First-principles data

| crystal | space group | method | result |
|---|---|---|---|
| Sr3InP3 | Pnma | r²SCAN+rVV10 and r²SCAN | electron Frohlich coupling 0.989; electron polaron binding 30 meV; electron polaron mass 0.46 m_e; hole Frohlich coupling 1.09; hole polaron binding 34 meV; hole polaron mass 0.59 m_e |
| BaB₂Se₄ | Cccm | r²SCAN+rVV10 and r²SCAN | electron Frohlich coupling 1.33; electron polaron binding 33 meV; electron polaron mass 0.68 m_e; hole Frohlich coupling 1.59; hole polaron binding 39 meV |
| SrCaAuSb | F4̄3m | r²SCAN+rVV10 and r²SCAN | electron Frohlich coupling 0.209; electron polaron binding 4.2 meV; electron polaron mass 0.17 m_e; hole Frohlich coupling 0.157; hole polaron binding 3.1 meV; hole polaron mass 0.13 m_e |
| ordered SrTe₀.₂₅S₀.₇₅ | R3̄m | r²SCAN+rVV10 and r²SCAN | electron Frohlich coupling 1.64; electron polaron binding 53 meV; electron polaron mass 0.57 m_e; hole Frohlich coupling 2.71; hole polaron binding 90 meV; mean longitudinal polar phonon 32 meV |
| TlBe₂(BO₃)F₂ | R32 | DFT (r2SCAN) | electron Frohlich coupling 4.83; electron polaron binding 179 meV; electron polaron mass 2.2 m_e; hole Frohlich coupling 16.7; mean longitudinal polar phonon 34 meV |
| BaY₂Se₄ | Cmcm | r²SCAN+rVV10 and r²SCAN | electron Frohlich coupling 1.76; electron polaron binding 42 meV; electron polaron mass 0.68 m_e; hole Frohlich coupling 2.15; hole polaron binding 53 meV; hole polaron mass 1.5 m_e |
| AlOCl | Pmmn | r²SCAN+rVV10 and r²SCAN | electron Frohlich coupling 1.51; electron polaron binding 116 meV; electron polaron mass 0.52 m_e; hole Frohlich coupling 3.94; hole polaron binding 312 meV |
| ordered RuSb₀.₅As₁.₅ | Pm | DFT (r2SCAN) | electron Frohlich coupling 0.345; electron polaron binding 11 meV; electron polaron mass 0.78 m_e; mean longitudinal polar phonon 32 meV |